{"formula": "ordered Sn0.75Ge0.25O2", "sg": "Immm", "case": "interstitial iodine (I_i)", "xc": "r2SCAN, against HSE06's band edges", "deepest defect energy level (above the VBM or below the CBM, whichever is closer) [eV]": 0.91}
{"formula": "YGaO2Se", "sg": "P4mm", "xc": "HSE", "cell volume per atom [Å^3/atom]": 16.3}
{"formula": "C14H34N12O12S4", "sg": "P-1", "xc": "r2SCAN+rVV10 shifted to the HSE06 gap", "direct absorption onset at α = 1 μm⁻¹ [eV]": 5.13, "calculated absorption edge offset above Eg [eV]": 0.00, "direct absorption onset at α = 10 μm⁻¹ [eV]": 5.14, "direct contribution to the absorption coefficient at 589 nm [per μm]": 0.00, "ideal PCE at 0.5 μm absorber thickness (direct transitions only) [%]": 0.0}
{"formula": "Cs2AuCl", "sg": "Cmcm", "xc": "GGA-PBEsol", "bulk elastic modulus [GPa]": 13}
{"formula": "Ba2RhAu3In4", "sg": "P-4m2", "xc": "r²SCAN", "ρ [g/cc]": 9.24}
{"formula": "AlTa3S6", "sg": "P63/mcm", "xc": "r²SCAN", "cell volume per atom [Å^3/atom]": 17.4}
{"formula": "Ca3HfZr2N6", "sg": "C2/m", "xc": "HSE06 with spin–orbit coupling", "intrinsic Seebeck coefficient at 900 K with DOS scattering [μV K⁻¹]": -263}
{"formula": "CsKZnPb", "sg": "Ama2", "xc": "PET-OMat-S (machine-learned potential)", "bulk elastic modulus [GPa]": 10}